First-principles data

Ir2O6Re [P4_2/mnm, No. 136]; DFT-r2SCAN; total magnetic moment per formula unit: 0.00 μB
C14 MgCo2 [P63/mmc]; DFT-r2SCAN; total magnetic moment per formula unit: 3.2 μB
Ce2Cl2O7Ta2 [C2/m, No. 12]; r2SCAN+U; total magnetic moment per formula unit: 0.00 μB
As2Ir2U [P4/nmm, No. 129]; DFT-PBE; total magnetic moment per formula unit: 0.00 μB
CsYCr2O6 [P4/mmm]; DFT-PBE (remark: another spin order may be lower); total magnetic moment per formula unit: 4.0 μB
Bi2CoSc5 [Pbam, No. 55]; DFT-r2SCAN; total magnetic moment per formula unit: 0.05 μB
K2O3Zr [Cmcm, No. 63]; r2SCAN+rVV10; total magnetic moment per formula unit: 0.00 μB
Cu6Ga2Gd3 [Im-3m, No. 229]; PBE+U (remark: another spin order may be lower); total magnetic moment per formula unit: 22.25 μB
InMnNi2 [I4/mmm, No. 139]; DFT-r2SCAN; total magnetic moment per formula unit: 4.93 μB
Ni2O4Si [Fd-3m, No. 227]; AM05 (remark: other calculations of this phase find no net moment); total magnetic moment per formula unit: 4.00 μB
chalcopyrite CuGaTe2; DFT-r2SCAN; total magnetic moment per formula unit: 0.00 μB
GaMn2Ta [P4/mmm, No. 123]; rMS-RPBEl; total magnetic moment per formula unit: 2.19 μB
IInSnTe [Pmn2_1, No. 31]; r2SCAN+rVV10; total magnetic moment per formula unit: 0.00 μB
Au3Cd4K [P4/mmm, No. 123]; DFT-r2SCAN; total magnetic moment per formula unit: 0.00 μB
Sc2VWC4 [P-6m2]; DFT-r2SCAN; total magnetic moment per formula unit: 0.2 μB
O3SeTl2 [C2, No. 5]; r2SCAN+rVV10; total magnetic moment per formula unit: 0.00 μB
Cr2GeV [P4_2/mmc, No. 131]; DFT-r2SCAN; total magnetic moment per formula unit: 0.00 μB
ErRhP [I41md]; DFT-r2SCAN (remark: 4f moments left out); total magnetic moment per formula unit: 0.00 μB
CaLiO4V [Ima2, No. 46]; DFT-r2SCAN; total magnetic moment per formula unit: 0.00 μB
MgO4Ru [I4_1/amd, No. 141]; DFT-PBEsol; total magnetic moment per formula unit: 0.00 μB
Au2O in the cuprite structure; DFT-r2SCAN; total magnetic moment per formula unit: 0.00 μB
HgRbRh2Sn5 [I4/mcm, No. 140]; DFT-r2SCAN; total magnetic moment per formula unit: 0.00 μB
Hf2MnNi2 [Immm]; DFT-r2SCAN (remark: another spin order may be lower); total magnetic moment per formula unit: 3.39 μB
ClFeNaO6 [P312, No. 149]; PBE0 (remark: another spin order may be lower); total magnetic moment per formula unit: 2.00 μB